DFT results

Lu₂SrO₄ in No. 227 by r2SCAN meta-GGA => modulus of elasticity in shear 42.0 GPa, Young's modulus E 113 GPa, transverse contraction ratio 0.35, ρ 7.51 g/cm3, bulk modulus of elasticity 125 GPa, universal anisotropy index A^U 1.1
Mo₂WTe₆ in No. 187 by r2SCAN + SOC => spin splitting of the conduction band 46 meV
TaNa₃Se₃S in No. 160 by r2SCAN + SOC => r2SCAN+SOC band gap 3.06 eV
ReP₃ in No. 62 by the study of doping limits (r2SCAN, against HSE06's band edges) => EC − EF at the n-type doping limit -0.41 eV, lowest Fermi level attainable by p-type doping, referenced to the VBM -1.20 eV